| Crystal | Symmetry | Theory | Formation energy [eV/atom] |
|---|---|---|---|
| Li2CaSe2 | #164 | DFT-PBEsol | -1.57 |
| ScGa(PO4)2 | #26 | r2SCAN+U | -2.77 |
| Sc2Mo4Ga3C3 | #15 | DFT-r2SCAN | -0.45 |
| Ca2TiNbO6 | P21/m | r2SCAN+U | -3.32 |
| Ce3WN6 | #36 | DFT-r2SCAN | -1.43 |
| silver hexachlororhenate | #148 | r2SCAN+rVV10 | -0.83 |
| Fe4IrRhSi2 | #115 | DFT-PBEsol | -0.40 |
| HgGa4As4Se | #160 | DFT-r2SCAN | -0.41 |